{"formula": "fluorite-type AuAl₂", "xc": "DFT-r2SCAN", "lowest principal value of ρ_e-ph at room temperature from the r2SCAN functional [μΩ cm]": 6.01}